barium hexafluorostannate in R-3m, rhombohedral by r²SCAN => r2SCAN gap without the coupling 6.11 eV
CsKOsO₄ in I-4, tetragonal, fixed CsRbOsO₄ cell by r²SCAN => lowest optical phonon at the zone centre (negative if imaginary) 56.72 cm⁻¹, mean electronic relative permittivity 2.314, long-wavelength refractive index (mean over directions) 1.521
V₅Mn₆Ge in Cmmm, orthorhombic by r²SCAN => electrons per atom (filled shells, V 3d) 3.9, band centre from the Fermi level (filled shells, V 3d) -1.93 eV, electrons per atom (filled shells, Mn 3d) 5.8, band centre from the Fermi level (filled shells, Mn 3d) -2.55 eV, electrons per atom (filled shells, Ge 4s) 1.5, band centre from the Fermi level (filled shells, Ge 4s) -9.73 eV
Cs₂HgSn₃Se₈ in P2₁2₁2₁, orthorhombic by r2SCAN+rVV10 => theoretical least direct gap with spin-orbit coupling 1.33 eV [measured: band gap = 1.96 eV (orthorhombic)]
InAlSb₂ in I-42d, tetragonal, Mg-for-Al substitution (Mg_Al) by r2SCAN+rVV10 with HSE06 band edges => transition level above valence band (0/-1) 0.03 eV, transition level below conduction band (0/-1) 1.30 eV
K₄CaCl₆ in R-3c, rhombohedral by r2SCAN+SOC => r2SCAN gap with the coupling 5.94 eV
Cu₃TaSe₃S in R3m, rhombohedral, neutral Se vacancy (V_Se), under selenium-rich conditions by r²SCAN => unrelaxed formation energy 4.25 eV, change of net moment 0.0 μB
MnIn₂Se₂S₂ in C2, monoclinic, at T = 600 K by r2SCAN+rVV10 => lattice thermal conductivity within one 100 nm grain (a) 1.4 W/(m K), lattice thermal conductivity within one 100 nm grain (b) 1.6 W/(m K), lattice thermal conductivity within one 100 nm grain (c) 1.4 W/(m K)
Cu2BeSnSe4 in I-4, Se vacancy, in the growth that favours it most by r2SCAN with HSE06 band edges (remark: further charges may be stable) => formation energy with Fermi level in mid gap 1.28 eV
CsRbGeOS₂ in C2/m, monoclinic by r2SCAN+rVV10 shifted to the HSE06 gap => refractive index at 589 nm (along b) 1.77, refractive index at 589 nm (at 56° from c) 1.86, refractive index at 589 nm (at 18° from a) 1.99
SrZn₇Al₅ in Imm2, orthorhombic by r²SCAN => absorption of a small sphere in water (400 to 700 nm) 7.1 μm²/μm³, absorption of a small sphere in water (700 to 1350 nm) 2.2 μm²/μm³
Ru5Au in P4/mmm by PET-OMat-S (machine-learned potential) => volume 14.5 Å³ per atom
C₁₆H₁₂ClFN₂ in P-1, triclinic by r²SCAN => r2SCAN gap without the coupling 1.87 eV
sinoite (disilicon dinitride oxide), B-for-Si substitution paired with a P-for-Si substitution (B_Si–P_Si) by HSE06 => metastable transition level above valence band (0/-1) 6.14 eV, metastable transition level below conduction band (0/-1) 0.47 eV, metastable transition level above valence band (-1/-2) 4.43 eV, metastable transition level below conduction band (-1/-2) 2.18 eV
PbY₂CdO₆ in R3, rhombohedral by r²SCAN => distance to the next valence band 0.00 eV
RbPdH3 in P63/mmc by r²SCAN => states at the Fermi level 0.091 per eV per atom
Ba2CrO3F in P4/nmm, (100) surface, 9.8 Å film by HSE06 => largest spin moment on one atom 2.513 μB
Sr₂Mg₁₅Al₂ in R-3m, rhombohedral by r²SCAN => nearest neighbours (Al–Al) 2.77 Å, nearest neighbours (Mg–Mg) 2.98 Å, nearest neighbours (Sr–Al) 3.64 Å
ZrAg2Au in I4/mmm by MACE-MPA-0 (machine-learned potential) => volume 18.5 Å³ per atom
Ba₂NF in R-3m, rhombohedral, (0001) plane strained biaxially by +0.8% by r²SCAN => lowest optical phonon at the zone centre (negative if imaginary) 49.41 cm⁻¹
Ca₂Au₃Sb in Fmmm, orthorhombic by r²SCAN => absorption of a small sphere in water (400 to 700 nm) 22 μm²/μm³, absorption of a small sphere in water (700 to 1350 nm) 4.4 μm²/μm³
Hg₂InBi₅ in Cm, monoclinic by r2SCAN+rVV10 => shear modulus 7.6 GPa, Young's modulus 21.4 GPa, Poisson ratio 0.41, density 10.8 g/cm³, hydrostatic bulk modulus 37.4 GPa, universal anisotropy index 1.2
(101) MgZnSn₂As₄ surface in I-4, tetragonal, terminated by a half layer of As, with Zn, As and Sn beneath and, on the other side, terminated by a half layer of As, with Mg beneath by r2SCAN+rVV10 => mean surface energy 0.86 J/m², mean tensile surface stress averaged over directions 1.8 N/m
Fr2Am3O6 in C2/m by r²SCAN => energy of formation -2.65 eV per atom